[PBE0] TiZr2S5Se (Cm), -2.25% biaxial strain in the (001) plane, other dimensions held: strong-absorption onset (α = 10 μm⁻¹) = 2.490 eV, optical reflectance for 589 nm light = 32.37 %, refractive index at 589 nm = 3.638, Im(ñ) at 589 nm = 0.081, refractive index at 193 nm = 2.411, Im(ñ) at 193 nm = 1.550
[r²SCAN] BaCo2Ge2 (I4/mmm, No. 139): stiffness coefficient c11 = 125 GPa, stiffness coefficient c12 = 10.3 GPa, stiffness coefficient c13 = 45.7 GPa, stiffness coefficient c33 = 71.8 GPa, stiffness coefficient c44 = 45.1 GPa, stiffness coefficient c66 = 33.9 GPa
[rVV10] divanadium pentasulfide (P21/m, No. 11), biaxially strained by +0.5% in the (001) plane: lowest optical phonon frequency at Γ (imaginary shown as negative) = 60.63 cm-1
[r2SCAN+rVV10] Ca5Al2Sb6 (Pbam, No. 55): E_hull = 0.0 meV per atom, cohesive energy of the solid = 3.66 eV per atom, ρ = 4.35 g/cc, formation energy E_f calculated with spin–orbit coupling (SOC) = -0.947 eV per atom; vs expt.: density = 4.26 g/cm³ (Ca5Ga2As6 type, single crystal, directly measured density, not X-ray)
[r2SCAN+D4] Cs2Cd2F4BrCl (I4mm, No. 107), keeping the Rb2Cd2F4BrCl lattice (remark: without LO-TO splitting): ω_max(Γ) = 455 cm-1
[r2SCAN+rVV10] Ag2TiSnO6 (Cmmm): atomic volume = 12.3 Å3/atom
[r²SCAN] BaIr2Al3 (Cmcm, No. 63): bandwidth of hyperbolic dispersion = 0.00 eV, average interband dielectric loss factor ε″ over the 800–2500 nm band = 37
[HSE06] LiYbSe2 (P63/mmc): max abs(m) in Yb atomic spheres = 0.95 Bohr magnetons
[r²SCAN] Hf3RhSi3 (Cmcm, No. 63) (remark: metallic, and in good metals electrons carry most of the heat): bulk modulus divided by modulus of rigidity = 1.61, longitudinal wave velocity = 5.59 km s⁻¹, transverse sound velocity = 3.26 km s⁻¹, average sound velocity = 3.61 km s⁻¹, Θ_D = 423 K, κ_L,min = 1.0 W/m·K
[HSE06] NFO (I212121, No. 24): theoretical smallest direct gap = 3.25 eV, ρ = 5.34 g/cc, ΔE vs. competing phases = 19 meV per atom; vs expt.: NiFe2O4 (inverse spinel, Fd-3m): density = 5.37 g/cm³ (298 K, X-ray density)
[r²SCAN] Fe2IrAl (F-43m, No. 216): saturation magnetization = 1.26 T, spin polarization ratio at the Fermi level = -53 %
[r2SCAN+rVV10 shifted to the HSE06 gap] K2Zr(C2O4)3·2H2O (C2/c, No. 15): real part of the refractive index for E ∥ b at 589 nm = 1.56, 589 nm refractive index along an indicatrix axis inclined at 21° to a = 1.59, refractive index (589 nm, 33° from c) = 1.68